rVV10 gives 1T-VS2 [P-3m1] (-1.2% uniaxial strain along [11-20]) a density of states within about 0.2 eV of the Fermi level of 0.601 states/eV per atom, a mean Fermi velocity of 3.113 10⁵ m/s, a spin polarisation near the Fermi level of 4.24 %, a largest spin moment on one atom of 0.499 μB, an energy relative to the unstrained cell of 1.135 meV/atom and a uniaxial stress, positive in tension of -1.637 GPa. r²SCAN gives CdV₂O₆ [#12] a formation energy of -2.3 eV per atom. MACE-MPA-0+D3(BJ) (machine-learned potential) gives Sr₂SiO₄ [#139] a lowest optical phonon at the zone centre (negative if imaginary) of 145.5 cm⁻¹. r2SCAN + SOC gives CuNiSe₄ [#14] an orbital moments (spins along b, Ni) of 0.061 μB.